{"compound": "Mo3 N4 P1", "space_group": "Pnma, orthorhombic", "method": "PET-MAD, harmonic, at constant volume, on a structure that the potential relaxed and DFT didn't", "constant-volume heat capacity CV at 298 K (MLIP, harmonic approximation) [J/(mol K)]": 144.0}
{"compound": "NiV2O5", "space_group": "C2/c", "method": "PET-OMat, harmonic, at constant volume, on a structure that the potential relaxed and DFT didn't", "constant-volume heat capacity CV at 298 K (MLIP, harmonic approximation) [J/(mol K)]": 149.6}
{"compound": "Ga1 Hf1 O5 Sc1", "space_group": "Pnma, orthorhombic", "method": "PET-MAD, harmonic, at constant volume, on a structure that the potential relaxed and DFT didn't", "constant-volume heat capacity CV at 298 K (MLIP, harmonic approximation) [J/(mol K)]": 148.8}
{"compound": "YCdGa3", "space_group": "I-4m2", "system": "element: Y", "method": "a learned potential, harmonic, at constant volume, without any electrons' part, on a structure that the potential relaxed and DFT didn't", "constant-volume heat capacity CV at 298 K (MLIP, harmonic approximation) [J/(mol K)]": 120.0}
{"compound": "Ca1 O4 S1", "space_group": "P6₂22, hexagonal", "method": "a learned potential, harmonic, at constant volume, without any electrons' part, on a structure that the potential relaxed and DFT didn't", "constant-volume heat capacity CV at 298 K (MLIP, harmonic approximation) [J/(mol K)]": 97.2, "lab value": "heat capacity 23.67 cal/(mol K) (soluble β, 298 K)"}
{"compound": "Sc3Pt8Ga19", "space_group": "P63/mmc", "system": "element: Sc", "method": "a learned potential, harmonic, at constant volume, without any electrons' part, on a structure that the potential relaxed and DFT didn't", "constant-volume heat capacity CV at 298 K (MLIP, harmonic approximation) [J/(mol K)]": 711}
{"compound": "F6 Th1 Tl2", "space_group": "P6̄2m, hexagonal", "system": "element: F", "method": "PET-MAD, harmonic, at constant volume, on a structure that the potential relaxed and DFT didn't", "constant-volume heat capacity CV at 298 K (MLIP, harmonic approximation) [J/(mol K)]": 207.0}
{"compound": "C15 ScCo₂", "method": "a learned potential, harmonic, at constant volume, on a structure that the potential relaxed and DFT didn't", "constant-volume heat capacity CV at 298 K (MLIP, harmonic approximation) [J/(mol K)]": 69.3}